## C₄H₁₀N₂S₄ (P2₁/c)
r²SCAN+D3(BJ) results
unit cell volume: 488.0 Å³
number of atoms in the cell: 40

## Mg₃PN₃ (P6₃/mmc)
r2SCAN meta-GGA results
unit cell volume (14 atoms): 181.1 Å³

## YNbO4 (P21/c)
GGA-PBEsol results
unit cell volume: 155.4 Å³
number of atoms in the cell: 12
volume per atom: 12.95 Å³

## YbPd₃B₂ (P6/mmm)
TPSS results
unit cell volume (Z = 1): 81.61 Å³
volume per atom: 13.60 Å³

## Ru2CuAl3 (P4/nmm)
r2SCAN meta-GGA results
unit cell volume: 157.4 Å³
number of atoms in the cell: 12

## SrWO₄ (I4₁/amd)
r2SCAN meta-GGA results
unit cell volume: 405.8 Å³
number of formula units Z: 4

## SrIrPdO₆ (P312)
r2SCAN meta-GGA results
unit cell volume (Z = 1): 126.5 Å³

## TaNbRuCu (P2/m)
r2SCAN meta-GGA results
unit cell volume: 61.28 Å³
number of atoms in the cell: 4

## ScBiOS₂ (Ima2)
r2SCAN meta-GGA results
unit cell volume: 380.8 Å³
number of atoms in the cell: 20

## La₂Rh₃Ni (R3̄m)
HISS+SOC results
unit cell volume (hexagonal axes, Z = 3): 320.2 Å³

## AsCuS₂ (P3m1)
PET-OMAD-S (machine-learned potential) results
unit cell volume (4 atoms): 70.64 Å³
volume per atom: 17.66 Å³

## Ca₄Se₃S (P4/mmm)
r²SCAN+rVV10 results
unit cell volume (8 atoms): 200.4 Å³

## Ce₂Ir₃PdSi₄ (P4̄m2)
r2SCAN meta-GGA results
remark: doubtful
unit cell volume (10 atoms): 173.1 Å³

## Mo₁₂RhPb₃ (Fm3̄)
r2SCAN meta-GGA results
unit cell volume: 1070 Å³
number of atoms in the cell: 64

## HfZrSnO₅ (P2₁/c)
r²SCAN+rVV10 results
unit cell volume: 829.4 Å³
number of formula units Z: 8

## Ni₄Cu₅Sn₃ (P3m1)
GGA-PBEsol results
unit cell volume (Z = 1): 158.1 Å³

## AgIr(SO4)2 (C2/m)
r²SCANh results
unit cell volume: 300.2 Å³
number of atoms in the cell: 24

## Cs₂BeHBr₃ (P2₁/c)
r²SCAN+rVV10 results
unit cell volume: 885.9 Å³
number of formula units Z: 4

## zinc-blende CdTe (F-43m)
GGA-PBE results
unit cell volume: 286.9 Å³
number of formula units Z: 4
volume per atom: 35.86 Å³

## Si3Ge7 (R3m)
GGA-PBEsol results
unit cell volume (hexagonal axes, 30 atoms): 656.7 Å³
volume per atom: 21.89 Å³

## Ga₂PAs (P3m1)
r2SCAN meta-GGA results
unit cell volume: 257.6 Å³
number of atoms in the cell: 12

## NaTmO₂ (I4₁/amd)
MACE-MPA-0 (machine-learned potential) results
unit cell volume: 214.6 Å³
number of atoms in the cell: 16
volume per atom: 13.41 Å³

## La₃ScS (Pm3̄m)
SCAN results
unit cell volume (Z = 1): 172.2 Å³

## B₄PN₃ (P4̄3m)
GGA-PBEsol results
unit cell volume: 58.18 Å³
number of atoms in the cell: 8